ScYN2 (P4/mmm) by RPBE => volume of the unit cell 53.89 Å³, number of atoms in the cell 4, volume per atom 13.47 Å³
InAl3P4 (Pmm2) by GFN1-xTB (tight binding) => conventional cell volume 181.4 Å³, number of formula units Z 1
ZrHf3CN3 (Amm2) by TM => unit cell volume 189.0 Å³, number of formula units Z 2
PdLi8 (I4/mmm) by BEEF-vdW => unit cell volume 309.7 Å³, number of formula units Z 2
Na2LiH2At (I4/mmm) by r²SCAN => cell volume 223.9 Å³, number of formula units Z 2, volume per atom 18.66 Å³
Ba5Cd4Zn6O15 (Immm) by r²SCAN => unit-cell volume 862.8 Å³, number of atoms in the cell 60
HfReSn2S8 (C2/m) by LDA => conventional cell volume (24 atoms) 519.3 Å³, volume per atom 21.64 Å³
Au2Pb5 (R-3m) by PET-OMAD-S (machine-learned potential) => unit cell volume (hexagonal axes, Z = 3) 599.6 Å³, volume per atom 28.55 Å³